DFT results

the calcium vanadium oxide Ca2V3O8 (space group #12) was studied in GW (G0W0 from r2SCAN), where its distance between the two spins' valence tops equals 2.63 eV, its distance between the two spins' conduction bottoms equals 0.56 eV, its quasiparticle weight at valence top equals 0.66 and its quasiparticle weight at conduction bottom equals 0.68.
Within GW (G0W0 from r2SCAN), CuPtF6 (space group P-1) is found to have a distance between the two spins' valence tops of 0.67 eV, a distance between the two spins' conduction bottoms of 1.28 eV, a quasiparticle weight at valence top of 0.62 and a quasiparticle weight at conduction bottom of 0.62.